DFT results

r²SCAN gives BaLaIn [P4/nmm] a unit cell volume of 245.9 Å³ and a number of formula units Z of 2.
LDA predicts that Te$_{5}$Se [C2, #5] has a unit cell volume (Z = 2) of 358.8 Å³.
r²SCAN gives Ag$_{3}$TaS$_{4}$ [I$\bar{4}$2m, #121] a unit cell volume (Z = 2) of 376.5 Å³.
PBEsol gives B2 ScPt [Pm-3m] a unit cell volume (Z = 1) of 34.60 Å³.
MACE-MPA-0 (machine-learned potential) predicts that Li$_{2}$TaNbO$_{6}$ [Fm$\bar{3}$m, #225] has a unit cell volume of 503.5 Å³ and a number of formula units Z of 4.
HSE06+D3(BJ) predicts that AlTe [C2/m, #12] has a unit cell volume of 235.8 Å³ and a number of formula units Z of 4.
PBEsol predicts that TiCuAl [P$\bar{6}$m2, #187] has a unit cell volume of 43.30 Å³ and a number of formula units Z of 1.
r²SCAN predicts that CrPt6Al [P4/mmm] has a unit cell volume of 118.2 Å³, a number of atoms in the cell of 8 and a volume per atom of 14.78 Å³.
rVV10 predicts that C$_{2}$H$_{4}$Sb$_{4}$ [P2$_{1}$/c, #14] has a unit cell volume (40 atoms) of 743.5 Å³ and a volume per atom of 18.59 Å³.
HSE06 gives Cu$_{2}$Si [P$\bar{6}$2m, #189] a unit cell volume of 111.8 Å³ and a number of formula units Z of 3.
GFN1-xTB (tight binding) predicts that InAlP$_{2}$ [P3m1, #156] has a unit cell volume of 95.24 Å³, a number of formula units Z of 1 and a volume per atom of 23.81 Å³.
r²SCAN gives CaInO$_{2}$I [C2/m, #12] a unit cell volume of 414.1 Å³, a number of formula units Z of 4 and a volume per atom of 20.71 Å³.
PBE+D3 gives Ba [Im$\bar{3}$m, #229] a unit cell volume (2 atoms) of 119.3 Å³.
r²SCAN predicts that Zn$_{3}$GaN$_{3}$ [Pnma, #62] has a unit cell volume of 322.8 Å³, a number of atoms in the cell of 28 and a volume per atom of 11.53 Å³.
r²SCAN gives HfFe$_{3}$ [P6$_{3}$/mmc, #194] a unit cell volume (24 atoms) of 335.5 Å³.
PET-OMat-S (machine-learned potential) predicts that InCrO$_{2}$ [C2/m, #12] has a unit cell volume (Z = 2) of 106.9 Å³.
BEEF-vdW predicts that HfNbTiN$_{3}$ [P312, #149] has a unit cell volume (Z = 2) of 133.4 Å³.
r²SCAN+D3(BJ) predicts that CdZn$_{3}$Te$_{4}$ [P3m1, #156] has a unit cell volume of 236.9 Å³ and a number of formula units Z of 1.
r²SCAN+rVV10 gives CoSb$_{2}$Te$_{5}$ [P$\bar{3}$m1, #164] a unit cell volume (Z = 1) of 226.2 Å³ and a volume per atom of 28.28 Å³.
r²SCAN predicts that CaIrSi$_{2}$ [Cmcm, #63] has a unit cell volume of 292.0 Å³ and a number of formula units Z of 4.
r²SCAN gives GdZnAl [P6$_{3}$/mmc, #194] a unit cell volume (Z = 2) of 126.1 Å³ and a volume per atom of 21.01 Å³.
MACE-MPA-0+D3(BJ) (machine-learned potential) predicts that orthorhombic BaCl2 [Pnma] has a unit cell volume (Z = 4) of 354.3 Å³.
r²SCAN gives FrAg$_{3}$S$_{2}$ [P$\bar{3}$m1, #164] a unit cell volume (6 atoms) of 193.7 Å³.
HSE06 predicts that Ga$_{3}$Al$_{2}$N$_{4}$As [R3m, #160] has a unit cell volume (hexagonal axes, Z = 3) of 407.2 Å³ and a volume per atom of 13.57 Å³.